First-principles data

r2SCAN meta-GGA gives the (010) surface plane of Hf2Cu2Ga3 intermetallic in Cmmm, orthorhombic (remark: on (010), with the saddle 0.39 eV below the gas) a barrier to splitting gaseous NH3 in r2SCAN of 0.00 eV.